Computed values

* NbSi₂C₃ (space group P3m1): PBEsol cell volume 69.28 Å³, number of formula units Z 1, volume per atom 11.55 Å³
* Ti3Nb2Mn5 (space group I4/m): r2SCAN cell volume 546.0 Å³, number of formula units Z 4
* Rh₂TiGa (space group Fm3̄m): r2SCAN cell volume (16 atoms) 224.8 Å³, volume per atom 14.05 Å³
* diamond-cubic germanium: Tersoff (force field) cell volume 181.0 Å³, number of atoms in the cell 8
* La2Sm3CuBi3 (space group P63/mcm): r2SCAN cell volume 528.7 Å³, number of atoms in the cell 18
* TiW (space group Cmmm): PBE cell volume (4 atoms) 64.59 Å³, volume per atom 16.15 Å³
* Pb₃SnO (space group Pm3̄m): WC cell volume 127.2 Å³, number of atoms in the cell 5
* VCoSi (space group F4̄3m): PET-OMat-S+D3(BJ) (machine-learned potential) cell volume (Z = 4) 154.2 Å³
* La₂Cu₂GeSn (space group P6̄m2): r2SCAN cell volume 141.9 Å³, number of atoms in the cell 6
* Mg7HgSe6Te2 (space group Amm2): PBEsol cell volume (32 atoms) 900.1 Å³, volume per atom 28.13 Å³
* YMoB₄ (space group P6/mmm): MS1 cell volume (6 atoms) 60.28 Å³
* PtNi5Si6 (space group Pmm2): WC cell volume 143.1 Å³, number of atoms in the cell 12
* Rb₂MnBr₄ (space group I4/mmm): r2SCAN (remark: not the ground state) cell volume (14 atoms) 485.6 Å³
* PH₄I (space group P4/nmm): vdW-DF-C09 cell volume (Z = 2) 173.2 Å³
* Ag8In2Sn (space group C2/m): PBEsol cell volume (22 atoms) 397.4 Å³, volume per atom 18.07 Å³
* FeZn₂Al₆ (space group P6̄2m): PBEsol cell volume 132.0 Å³, number of atoms in the cell 9